HSE06 predicts that Lu$_2$Cr$_6$MoN$_9$ (R$\bar{3}$, no. 148) has a magnetic moment of 0.0 μB/atom.

r2SCAN+U gives Ba$_3$Fe$_{10}$SnO$_{20}$ (C2/m, no. 12) a magnetic moment of 0.0 μB/atom.

PBE0 predicts that BaSrTiSnO$_6$ (F$\bar{4}$3m, no. 216) has a magnetic moment of 0.0 μB/atom.

HSE06 predicts that Cu$_2$NiPbO$_4$ (P2/m, no. 10) (remark: not the ground state) has a magnetic moment of 0.2 μB/atom.

r2SCAN gives InMoO (P$\bar{3}$m1, no. 164) a magnetic moment of 0.0 μB/atom.

optB88-vdW gives Th$_3$Si$_2$ (P4/mbm, no. 127) a magnetic moment of 0.0 μB/atom.

r2SCAN gives the HfFe$_6$Sn$_6$(10$\bar{1}$1) surface (P6/mmm, no. 191) (12.2 Å slab) (remark: not the ground state) a magnetic moment of 1.2 μB/atom.

PBEsol gives MgFePd$_6$ (P4/mmm, no. 123) (+2% (001) biaxial strain) a magnetic moment of 0.5 μB/atom.

PBEsol predicts that ScCo$_5$Si$_2$ (P4/mmm, no. 123) has a magnetic moment of 0.0 μB/atom.

WC gives Ba3Fe2O8 (R-3m) a magnetic moment of 0.5 μB/atom.

r2SCAN+rVV10 predicts that ZrTiWS7 (Pm) has a magnetic moment of 0.0 μB/atom.

r2SCAN predicts that Na$_3$Mg$_3$Sc$_3$TeSe$_8$ (Cm, no. 8) has a magnetic moment of 0.0 μB/atom.

r2SCAN+rVV10 gives TaW$_6$Co (P4/mmm, no. 123) a magnetic moment of 0.3 μB/atom.

WC predicts that WNiCoCu (F$\bar{4}$3m, no. 216) (remark: doubtful) has a magnetic moment of 0.3 μB/atom.

PBEsol gives Ti$_3$Mo (Fm$\bar{3}$m, no. 225) a magnetic moment of 0.5 μB/atom.

r2SCAN+U predicts that GeVO$_2$ (C2/m, no. 12) has a magnetic moment of 0.0 μB/atom.

r2SCAN gives Th$_2$CuAl$_2$Si$_3$ (P3m1, no. 156) a magnetic moment of 0.0 μB/atom.

r2SCAN+U predicts that DyCu4In3O8 (R-3m) (remark: 4f moments left out) has a magnetic moment of 0.0 μB/atom.

optB86b-vdW predicts that zircon-type gadolinium orthovanadate (remark: in its own antiferromagnetic order) has a magnetic moment of 0.0 μB/atom.

r2SCAN predicts that Y2SbSe (R-3m) has a magnetic moment of 0.0 μB/atom.

r2SCAN predicts that Pr$_3$NiTe (P2$_1$/m, no. 11) (remark: 4f moments left out) has a magnetic moment of 0.0 μB/atom.

r2SCAN gives CrPd$_9$Au$_2$ (P4/mmm, no. 123) a magnetic moment of 0.0 μB/atom.

r2SCAN predicts that the (11-20) surface of MnNiSn (P63/mmc) (8.6 Å film) has a magnetic moment of 1.4 μB/atom.

OFR2 gives Fe$_7$Co$_5$PtNi (P4mm, no. 99) (at 20 GPa) a magnetic moment of 2.1 μB/atom.

r2SCAN predicts that LaNi$_4$Cu (P$\bar{6}$m2, no. 187) has a magnetic moment of 0.2 μB/atom.

r2SCAN gives MnNb2Se4 (C2/m) a magnetic moment of 0.0 μB/atom.

r2SCAN+U predicts that CaSc$_2$MoO$_6$ (P1, no. 1) has a magnetic moment of 0.0 μB/atom.

r2SCAN gives MnFeSi5 (Cmmm) a magnetic moment of 0.0 μB/atom.

r2SCAN+rVV10 gives HfTi7N8 (Fm-3m) a magnetic moment of 0.0 μB/atom.

r2SCAN predicts that V$_{12}$NiSn$_3$ (Pmmm, no. 47) has a magnetic moment of 0.0 μB/atom.

r2SCAN+rVV10 predicts that CuIn$_2$AsTe$_2$ (Imm2, no. 44) has a magnetic moment of 0.0 μB/atom.

OFR2 gives α-Sr$_2$VO$_4$ a magnetic moment of 0.1 μB/atom.